DFT results

SnZnCu<sub>2</sub>Te<sub>2</sub>Se<sub>2</sub> (C2); r²SCAN+rVV10 (remark: 35% if the elements aren't told apart); share of the equilibrium shape on its main form of face: 19 %